Computed values

r2SCAN run on CaMgIn [P4/nmm] finished: wavelength (dip in reflectance) = 410 nm, reflectance (dip in reflectance) = 46 %
r2SCAN+rVV10 run on LaYBi₂ [R3̄m] finished: wavelength (dip in reflectance) = 670 nm, reflectance (dip in reflectance) = 39 %
r2SCAN run on Nb₂NiGa₃ [P6₃/mmc] finished: wavelength (dip in reflectance) = 740 nm, reflectance (dip in reflectance) = 50 %
r2SCAN run on ScGa [Cmmm] finished: wavelength (dip in reflectance) = 670 nm, reflectance (dip in reflectance) = 47 %
r2SCAN run on Mg₄Pd₃ [R3̄] finished: wavelength (dip in reflectance) = 460 nm, reflectance (dip in reflectance) = 45 %
r2SCAN run on Ti₃CrRh₂ [Cmmm] finished: wavelength (dip in reflectance) = 410 nm, reflectance (dip in reflectance) = 49 %
r2SCAN run on Ca₂Y₂Zn₃ [R3̄m] finished: wavelength (dip in reflectance) = 570 nm, reflectance (dip in reflectance) = 42 %
r2SCAN run on ScPtCu [Cmcm] finished: wavelength (dip in reflectance) = 420 nm, reflectance (dip in reflectance) = 42 %
r2SCAN run on LaYAg2As4 [P4mm] finished: wavelength (dip in reflectance) = 430 nm, reflectance (dip in reflectance) = 40 %
r2SCAN run on LaNiZn [C2/m] finished: wavelength (dip in reflectance) = 510 nm, reflectance (dip in reflectance) = 50 %
r2SCAN run on HfZr₃As₄ [P3m1] finished: wavelength (dip in reflectance) = 440 nm, reflectance (dip in reflectance) = 38 %
r2SCAN run on Y₂RuAl₄Ge₂ [I4/mmm] finished: wavelength (dip in reflectance) = 490 nm, reflectance (dip in reflectance) = 41 %
r2SCAN run on Mg8IrAg2 [Immm] finished: wavelength (dip in reflectance) = 580 nm, reflectance (dip in reflectance) = 55 %
r2SCAN run on V₂Ru [C2/m] finished: wavelength (dip in reflectance) = 580 nm, reflectance (dip in reflectance) = 59 %
r2SCAN run on Ag₂AuIn [I4/mmm] finished: wavelength (dip in reflectance) = 670 nm, reflectance (dip in reflectance) = 79 %
r2SCAN run on Cr3Ga [Fm-3m] finished: wavelength (dip in reflectance) = 550 nm, reflectance (dip in reflectance) = 43 %
r2SCAN+rVV10 run on Ba₂IrGa [R3m] finished: wavelength (dip in reflectance) = 420 nm, reflectance (dip in reflectance) = 41 %
r2SCAN run on ScZn₂Ga [Cmcm] finished: wavelength (dip in reflectance) = 460 nm, reflectance (dip in reflectance) = 48 %
r2SCAN run on TaFeIrZn [F4̄3m] finished: wavelength (dip in reflectance) = 460 nm, reflectance (dip in reflectance) = 45 %
r2SCAN+rVV10 run on Ba2La4As3O2 [I4/mmm] finished: wavelength (dip in reflectance) = 660 nm, reflectance (dip in reflectance) = 20 %
r2SCAN run on BaAgSn [P6₃/mmc] finished: wavelength (dip in reflectance) = 440 nm, reflectance (dip in reflectance) = 13 %
r2SCAN run on CoNi₂PdN [P4/mmm] finished: wavelength (dip in reflectance) = 410 nm, reflectance (dip in reflectance) = 38 %
r2SCAN run on PrRe4Si2 [Cmmm] finished: wavelength (dip in reflectance) = 620 nm, reflectance (dip in reflectance) = 41 %
r2SCAN run on ScNiSn [P6̄2m] finished: wavelength (dip in reflectance) = 440 nm, reflectance (dip in reflectance) = 49 %
r2SCAN run on ScZnAlGe₂ [P3m1] finished: wavelength (dip in reflectance) = 570 nm, reflectance (dip in reflectance) = 45 %
r2SCAN+rVV10 run on CsSe₂ [C2/c] finished: wavelength (dip in reflectance) = 420 nm, reflectance (dip in reflectance) = 16 %
r2SCAN run on Ag₃Au₃Al₂ [P6̄2m] finished: wavelength (dip in reflectance) = 570 nm, reflectance (dip in reflectance) = 65 %
r2SCAN run on Co2Sn5 [C2/c] finished: wavelength (dip in reflectance) = 680 nm, reflectance (dip in reflectance) = 56 %
r2SCAN+rVV10 run on SrAgSb₂ [Pnma] finished: wavelength (dip in reflectance) = 450 nm, reflectance (dip in reflectance) = 30 %
r2SCAN run on ScMgCd₂ [Fm3̄m] finished: wavelength (dip in reflectance) = 530 nm, reflectance (dip in reflectance) = 38 %
r2SCAN run on YGeSe [I4/mmm] finished: wavelength (dip in reflectance) = 420 nm, reflectance (dip in reflectance) = 31 %
r2SCAN run on MgCr₂Ir₃ [P4/mmm] finished: wavelength (dip in reflectance) = 460 nm, reflectance (dip in reflectance) = 58 %